First-principles data

At the DFT (r2SCAN) level, a neutral Mg vacancy (VMg) in rhombohedral ordered MgSe0.5S0.5 [#166] (Mg-rich limit) shows a unrelaxed formation energy of 5.41 eV and a change of net moment of 0.0 μB.
According to r²SCAN+U, a neutral Sr vacancy (VSr) in K2NiF4-type FeSr2O4 (Sr-rich limit) has a unrelaxed formation energy of 9.00 eV and a change of net moment of -2 μB.
According to DFT (r2SCAN), a neutral P vacancy in Sr3P14 [P21/c] (site 4e at 0.39 0.68 0.55, P-rich) has a unrelaxed formation energy of 1.83 eV and a change of net moment of 1 μB.
According to DFT (r2SCAN), a neutral Na vacancy (VNa) in tetragonal sodium iridium phosphide (NaIr2P2) [#139] (Na-rich limit) has a unrelaxed formation energy of 1.24 eV and a change of net moment of 0.0 μB.
At the DFT (r2SCAN) level, a neutral B vacancy in Fe5B2P [I4/mcm] (B-rich) shows a unrelaxed formation energy of 1.20 eV and a change of net moment of 1.1 μB.
According to DFT (r2SCAN), a neutral Nb vacancy (VNb) in cubic perovskite NbBaO3 (Nb-rich limit) has a unrelaxed formation energy of 6.27 eV and a change of net moment of 0.0 μB.
At the r²SCAN+rVV10 level, a neutral Cu vacancy in stannite Cu2ZnSiTe4 [I-42m] (Cu-rich) shows a unrelaxed formation energy of 0.30 eV.
According to DFT (r2SCAN), a neutral Ir vacancy (VIr) in tetragonal magnesium iridium gallium boride (Mg2Ir5GaB2) [#127] (8j, frac. coords. 0.07 0.21 0.5, μ_Ir at the Ir-rich limit) has a unrelaxed formation energy of 2.22 eV and a change of net moment of 0.0 μB.